According to DFT-PBEsol, SiSn (space group R3m, no. 160) has a cell volume (hexagonal axes) of 804.3 Å³ and a number of formula units Z of 15. At the DFT (r2SCAN) level, PtGe2O6 (space group P42/mnm) shows a cell volume (18 atoms) of 177.1 Å³ and a volume per atom of 9.840 Å³. According to MACE-MPA-0 (machine-learned potential), Mn2PdPt (space group Pmmm, no. 47) (remark: not the ground state) has a cell volume of 60.57 Å³ and a number of formula units Z of 1. At the PBE0 level, Ba8Sr23ZrO32 (space group P4/mmm) shows a cell volume (Z = 1) of 1150 Å³ and a volume per atom of 17.97 Å³. At the DFT-PBEsol level, K4PtNiH4 (space group P4/mmm) shows a cell volume (10 atoms) of 194.1 Å³. At the SevenNet-l3i5 (machine-learned potential) level, Al4NiRh2 (space group R-3m, no. 166) shows a cell volume (hexagonal axes) of 304.5 Å³ and a number of formula units Z of 3. At the PET-OMat-S+D3(BJ) (machine-learned potential) level, Bi2Cs2Ni (space group Cmcm, no. 63) shows a cell volume (20 atoms) of 761.7 Å³. According to r²SCAN+D4, HfBBi (space group P-3m1) has a cell volume (6 atoms) of 113.8 Å³. At the DFT (r2SCAN) level, Ge3Sn (space group C2/m, no. 12) shows a cell volume of 412.0 Å³ and a number of formula units Z of 4. At the DFT (r2SCAN) level, BNi6Sn2 (space group P-62m, no. 189) shows a cell volume of 110.7 Å³ and a number of formula units Z of 1. According to DFT (r2SCAN), Al8Fe4Sc (space group I4/mmm, no. 139) has a cell volume of 368.4 Å³ and a number of atoms in the cell of 26. According to r²SCAN+rVV10, BaO8V2Zr (space group P-3m1, no. 164) has a cell volume (Z = 1) of 197.8 Å³. At the optB88-vdW+U level, Be2SSeTe2Zn2 (space group P3m1, no. 156) shows a cell volume of 178.1 Å³ and a number of atoms in the cell of 8. According to rigid-ion Morse (force field), cubic SrTiO3 (space group Pm-3m) has a cell volume (5 atoms) of 60.36 Å³. At the DFT (r2SCAN) level, RbC4O3N2H4Cl (space group P21/c) shows a cell volume of 777.0 Å³ and a number of atoms in the cell of 60. At the r²SCAN+rVV10 level, Na2NbTaTe4 (space group P-6m2, no. 187) shows a cell volume of 199.5 Å³ and a number of formula units Z of 1. According to rev-vdW-DF2, (CH3Cl)2(Cl2) (space group P2_1/c, no. 14) has a cell volume of 362.2 Å³ and a number of formula units Z of 2. According to PET-MAD-S 1.6 (machine-learned potential), Al5InN4P2 (space group P3m1, no. 156) has a cell volume of 166.6 Å³ and a number of formula units Z of 1. According to DFT-PBEsol, HO2Sm (space group P2_1/m, no. 11) has a cell volume of 92.79 Å³, a number of atoms in the cell of 8 and a volume per atom of 11.60 Å³. At the DFT-PBEsol level, Ba2NbO6Zr (space group P4/mmm, no. 123) shows a cell volume of 140.6 Å³ and a number of atoms in the cell of 10. According to SevenNet-0 (machine-learned potential), Sr2TiNbO6 (space group P4/mmm) has a cell volume (10 atoms) of 130.0 Å³. At the hybrid DFT (HSE06) level, LiPbRhTi (space group F-43m, no. 216) shows a cell volume of 252.7 Å³, a number of atoms in the cell of 16 and a volume per atom of 15.80 Å³. According to hybrid DFT (HSE06), InTi2(PO4)3 (space group R-3c) has a cell volume (hexagonal axes, Z = 6) of 1420 Å³. At the DFT (r2SCAN) level, CoNiRh4Zr2 (space group Cmmm, no. 65) shows a cell volume (16 atoms) of 230.9 Å³.